DFT results

PBEsol+DMFT gives Lu2IrCo (space group P4/mmm) (at 10 GPa) a γ of 8.748 mJ/(mol K²).
PBEsol+DMFT predicts that the (10-11) MgFe6Ge4 surface (space group R-3m) (8.4 Å thick) has a γ of 119.6 mJ/(mol K²).
PBEsol+DMFT gives WRu2Pt (space group P4/mmm) a γ of 4.344 mJ/(mol K²).
PBEsol+DMFT gives ScTaNi4Ga2 (space group P-6m2) a γ of 13.640 mJ/(mol K²).
PBEsol+DMFT predicts that Ti3Sn (space group Pm-3m) has a γ of 18.304 mJ/(mol K²).
PBEsol+DMFT gives TaNb2Mo3 (space group P2/m) (biaxial ε_∥ = -1.5%, (001) plane) a γ of 9.402 mJ/(mol K²).
PBEsol+DMFT predicts that Mo3Co2Cu3 (space group R32) has a γ of 28.672 mJ/(mol K²).
PBEsol+DMFT gives NbIr2 (space group I41/amd) a γ of 4.395 mJ/(mol K²).
PBEsol+DMFT predicts that FeZn2Al6 (space group P-62m) (biaxial ε_∥ = +1%, (0001) plane) has a γ of 12.096 mJ/(mol K²).
PBEsol+DMFT gives Ti6O (space group P-31m) (uniaxial strain ∥ [0001]: +2%) a γ of 14.539 mJ/(mol K²).
PBEsol+DMFT predicts that MnFe2Pt (space group R-3m) (constrained to the MnFe2Ni lattice) has a γ of 61.44 mJ/(mol K²).
PBEsol+DMFT gives the (110) V4GaGe surface (space group P4/mmm) (8.9 Å thick) a γ of 53.088 mJ/(mol K²).
PBEsol+DMFT gives FeRu4In5 (space group P4/mmm) (at 10 GPa) a γ of 57.68 mJ/(mol K²).
PBEsol+DMFT predicts that MnNiSeS (space group Pmm2) has a γ of 12.060 mJ/(mol K²).
PBEsol+DMFT gives Zr4WCr (space group P4/mmm) (constrained to the Ta4WCr lattice) a γ of 26.268 mJ/(mol K²).
PBEsol+DMFT predicts that Zr2TaNbGe2 (space group Immm) has a γ of 6.870 mJ/(mol K²).